Computed values

Formula & Symmetry & Method & High-frequency dielectric constant with the band gap corrected to the HSE06 value & Static permittivity ε$_{s}$ (HSE06-corrected band gap) \\
\hline
Al1 Cu2 Ga1 Te4 & I-4, #82 & PBEsol, with the gap widened to HSE06's & 9.5 & 11.2 \\